With HSE06 with spin-orbit coupling, we obtain for triclinic Pd4Na8TeS7 (space group P1, no. 1) a linear coefficient of the conduction edge's spin splitting in HSE06 of 0.05 eV Å, an overall share of the conduction edge's spins on one axis in HSE06 of 88 %, an excess of the least direct gap over the band gap with spin-orbit coupling in HSE06 of 0.43 eV, an overall share of the valence edge's spins on one axis in HSE06 of 70 %, a valley splitting of the valence edge in HSE06 of 0.000 meV and a share of Rashba's pattern in the conduction edge's spins in HSE06 of 39 %.